First-principles data

r²SCAN predicts that the Ca-Mg-In compound Ca₄MgIn₃ (R-3m, No. 166) has a number of electrons in occupied 5s states per In atom of 1.6, an occupied In 5s band centre relative to EF of -5.22 eV, a number of electrons in occupied 5p states per In atom of 3.1 and an occupied In 5p band centre relative to EF of -1.41 eV. r²SCAN gives sodium neptunium vanadium sulfide (Na₄Np₃VS₈) (R-3m, No. 166) a number of electrons in occupied 6d states per Np atom of 2.1, a number of electrons in occupied 5f states per Np atom of 4.1, an occupied Np 5f band centre relative to EF of -0.93 eV, a number of electrons in occupied 3d states per V atom of 3.7, an occupied V 3d band centre relative to EF of -0.99 eV and a number of electrons in occupied 3p states per S atom of 4.8. r²SCAN predicts that YZrP2 (P4/mmm) has a number of electrons in occupied 4d states per Y atom of 2.2, a number of electrons in occupied 4d states per Zr atom of 2.9, an occupied Zr 4d band centre relative to EF of -3.28 eV, a number of electrons in occupied 3p states per P atom of 3.9 and an occupied P 3p band centre relative to EF of -3.50 eV. r²SCAN gives AgZnAl4 (C2/m) a number of electrons in occupied 4d states per Ag atom of 9.8, an occupied Ag 4d band centre relative to EF of -5.93 eV, a number of electrons in occupied 3d states per Zn atom of 10, an occupied Zn 3d band centre relative to EF of -8.03 eV, a number of electrons in occupied 3p states per Al atom of 2.3 and an occupied Al 3p band centre relative to EF of -4.47 eV. r²SCAN predicts that the Co-Pd compound CoPd₃ (R-3m, No. 166) has a number of electrons in occupied 3d states per Co atom of 7.6, an occupied Co 3d band centre relative to EF of -2.80 eV, a number of electrons in occupied 4d states per Pd atom of 9.3 and an occupied Pd 4d band centre relative to EF of -2.83 eV. r²SCAN predicts that the Pr-Mg-Co compound Pr₄MgCo (F-43m, No. 216) has a number of electrons in occupied 5d states per Pr atom of 2.4, an occupied Pr 5d band centre relative to EF of -1.18 eV, a number of electrons in occupied 3d states per Co atom of 7.9 and an occupied Co 3d band centre relative to EF of -1.52 eV. r2SCAN+rVV10 gives La4SeS3 (Pm-3m) a number of electrons in occupied 5d states per La atom of 2.1, a number of electrons in occupied 4f states per La atom of 0.2, an occupied La 4f band centre relative to EF of -2.36 eV, a number of electrons in occupied 4p states per Se atom of 4.3, an occupied Se 4p band centre relative to EF of -4.56 eV and a number of electrons in occupied 3p states per S atom of 4.5. r²SCAN gives Nb3Rh2Pd (P4/mmm) a number of electrons in occupied 4d states per Nb atom of 4.1, an occupied Nb 4d band centre relative to EF of -2.37 eV, a number of electrons in occupied 4d states per Rh atom of 8.2, an occupied Rh 4d band centre relative to EF of -3.01 eV, a number of electrons in occupied 4d states per Pd atom of 9.2 and an occupied Pd 4d band centre relative to EF of -3.70 eV. r²SCAN predicts that the Fe-Ru-Ir-Al compound FeRuIrAl (F-43m, No. 216) has a number of electrons in occupied 3p states per Al atom of 2.3 and an occupied Al 3p band centre relative to EF of -3.96 eV. r²SCAN predicts that GaLaOS₂ (Pbcm, No. 57) has a number of electrons in occupied 4p states per Ga atom of 1.1, an occupied Ga 4p band center relative to the valence band maximum of -4.89 eV, a number of electrons in occupied 2p states per O atom of 4.9, an occupied O 2p band center relative to the valence band maximum of -4.14 eV, a number of electrons in occupied 3p states per S atom of 4.6 and an occupied S 3p band center relative to the valence band maximum of -2.21 eV. r²SCAN gives copper gallium selenide (CuGa₂Se₄) (P-42m, No. 111) a number of electrons in occupied 3d states per Cu atom of 9.6, an occupied Cu 3d band centre relative to EF of -2.05 eV, a number of electrons in occupied 4s states per Ga atom of 1.0, an occupied Ga 4s band centre relative to EF of -7.28 eV, a number of electrons in occupied 4p states per Ga atom of 1.7 and a number of electrons in occupied 4p states per Se atom of 4.5. r2SCAN+U gives manganese niobium molybdenum oxide (MnNbMoO₆) (P4₂nm, No. 102) a number of electrons in occupied 2p states per O atom of 4.9 and an occupied O 2p band center relative to the valence band maximum of -4.08 eV.